Computed values

| formula | symmetry | theory | remark | result |
|---|---|---|---|---|
| tetragonal Mo₂FeB₂ | P4/mbm | DFT (r2SCAN) | - | frequency of the highest phonon mode 745 1/cm; centroid of the phonon DOS 358 1/cm; Debye temperature θ_D from the average phonon frequency 687 K; maximum phonon gap width Δω_max 157 1/cm; zero-point energy 66.6 meV/atom; specific heat c_v at 298 K 0.356 J/(g K) |
| tetragonal TiNiPt₂ | P4/mmm | DFT (r2SCAN) | - | 3d-projected local density of states at the Fermi level per eV per titanium atom 0.27; 3d-projected local density of states at the Fermi level per eV per nickel atom 0.11; 5d-projected local density of states at the Fermi level per eV per platinum atom 0.052 |
| tetragonal ordered Sr₀.₈Ba₀.₂O | I4/mmm | MACE-MPA-0 (machine-learned potential) | - | average volume per atom 18.5 Å³/atom |
| rhombohedral Ta₂CTe₂ | R3̄m | r2SCAN+D3(BJ) | without LO-TO splitting | highest-frequency Γ mode without LO–TO splitting 550 1/cm |